Simulation summary

Compound; Symmetry; Method; net magnetization [μB per atom]
monoclinic GaTaO₂; P2₁/m; r2SCAN; 0.00
orthorhombic CuPdVO₆; P2₁2₁2; r2SCAN; 0.00